Crystal & Space group & Theory & Volume at 300 K from a machine-learned potential including vibrational effects [Å^3/atom] \\
\hline
Co3(AsO4)2 & P2_1/c & a learned potential, at 300 K with vibrations, on a structure that the potential relaxed and DFT didn't & 11.17 \\